DFT results

* Ga5P3As2 (I-4m2): DFT (LDA) volume of the unit cell 413.5 Å³, number of formula units Z 2
* Pt3Au5 (P2/m): DFT (r2SCAN) volume of the unit cell (Z = 1) 134.2 Å³
* B2Ba2CaS3Se3 (P1, triclinic): DFT-PBEsol unit-cell volume 273.5 Å³, number of atoms in the cell 11
* H3Li2Na (P-3m1, trigonal): DFT-PBEsol unit cell volume (6 atoms) 58.90 Å³, volume per atom 9.817 Å³
* CaSnTe2 (P4/mmm, tetragonal): DFT (r2SCAN) cell volume (4 atoms) 130.4 Å³
* AgGaP2Se6 (P-31c, trigonal): optPBE-vdW conventional cell volume (Z = 2) 500.1 Å³
* CoNi4Pt (Cmmm, orthorhombic): DFT (r2SCAN) volume of the unit cell (Z = 2) 138.0 Å³
* GdTeSe2O (P4/nmm): DFT-PBEsol unit cell volume 218.5 Å³, number of formula units Z 2